Computed values

compound; space group; theory; result
In4NP2Sb; P3m1, trigonal; HSE06; "volume of the conventional unit cell 199.9 Å³; number of atoms in the cell 8"
Ba3Ca3IrGa2; P-62m, hexagonal; r2SCAN; "volume of the conventional unit cell (9 atoms) 299.2 Å³; volume per atom 33.25 Å³"
Ta4BN; I-4m2, tetragonal; SevenNet-l3i5 (machine-learned potential); "volume of the conventional unit cell 169.7 Å³; number of formula units Z 2; volume per atom 14.14 Å³"
Mg2HgS3; Fdd2, orthorhombic; r2SCAN; "volume of the conventional unit cell 2274 Å³; number of formula units Z 16; volume per atom 23.69 Å³"